First-principles data

formula, space group, theory, interband imaginary permittivity ε″ at 0.5 eV, interband imaginary permittivity ε″ at 0.75 eV, interband imaginary permittivity ε″ at 1 eV, interband imaginary permittivity ε″ at 1.25 eV, interband imaginary permittivity ε″ at 1.5 eV, interband imaginary permittivity ε″ at 2 eV
orthorhombic YPdGa, "Pnma, No. 62", r2SCAN meta-GGA, 82, 59, 33, 26, 19, 12
BaRhGe, P21/c, r2SCAN meta-GGA, 33, 27, 23, 18, 15, 11